At the HSE06 level, interstitial C in amorphous SrTiO3 (remark: this method failed its lab check; a learned potential made the glass) shows a std. dev. of the +2/-2 charge transition level (above VBM, over sites) of 0.20 eV.
According to HSE06, a substitutional cadmium impurity at the hafnium site (CdHf) in non-crystalline Al₂HfO₅ (remark: this method failed its lab check; a learned potential made the glass) has a std. dev. of the 0/-1 charge transition level (above VBM, over sites) of 0.40 eV, a std. dev. of the -1/-2 charge transition level (above VBM, over sites) of 0.20 eV and a std. dev. of the 0/-2 charge transition level (above VBM, over sites) of 0.17 eV.
At the HSE06 level, the platinum interstitial (Ptᵢ) in non-crystalline La₂Si₂O₇ (remark: this method failed its lab check; a learned potential made the glass) shows a std. dev. of the +3/+2 charge transition level (above VBM, over sites) of 0.26 eV, a std. dev. of the +2/+1 charge transition level (above VBM, over sites) of 0.22 eV, a std. dev. of the +1/0 charge transition level (above VBM, over sites) of 0.28 eV and a std. dev. of the 0/-1 charge transition level (above VBM, over sites) of 0.31 eV.
According to HSE06, a substitutional iron impurity at the silicon site (FeSi) in non-crystalline SiO₂ (remark: this method failed its lab check; a learned potential made the glass; HSE06 spreads holes too much in silica) has a std. dev. of the +1/0 charge transition level (above VBM, over sites) of 0.17 eV, a std. dev. of the 0/-1 charge transition level (above VBM, over sites) of 0.19 eV and a std. dev. of the -1/-2 charge transition level (above VBM, over sites) of 0.21 eV.
According to HSE06, the chlorine interstitial (Clᵢ) in non-crystalline La₂Hf₂O₇ (remark: this method failed its lab check; a learned potential made the glass) has a std. dev. of the 0/-1 charge transition level (above VBM, over sites) of 0.31 eV.
At the HSE06 level, Si on Hf's site in amorphous HfSiO4 (remark: this method failed its lab check; a learned potential made the glass; the carrier often lies away from the defect) shows a std. dev. of the +1/0 charge transition level (above VBM, over sites) of 0.12 eV, a std. dev. of the 0/-1 charge transition level (above VBM, over sites) of 0.27 eV and a std. dev. of the -1/-2 charge transition level (above VBM, over sites) of 0.51 eV.
According to HSE06, B on Al's site in amorphous MgAl2O4 (remark: this method failed its lab check; a learned potential made the glass; the carrier often lies away from the defect) has a std. dev. of the +1/0 charge transition level (above VBM, over sites) of 0.19 eV.
According to HSE06, a substitutional hydrogen impurity at the oxygen site (HO) in non-crystalline Y₂O₃ (remark: this method failed its lab check; a learned potential made the glass) has a std. dev. of the +1/0 charge transition level (above VBM, over sites) of 0.28 eV and a std. dev. of the 0/-1 charge transition level (above VBM, over sites) of 0.37 eV.